DFT results

VPdCoNi (space group Pmmm) was studied in MACE-MPA-0 (machine-learned potential), where its cell volume equals 49.72 Å³ and its number of atoms in the cell equals 4.
Within DFT (PBEsol), NbCu (space group P4/mmm) is found to have a cell volume (Z = 1) of 28.94 Å³.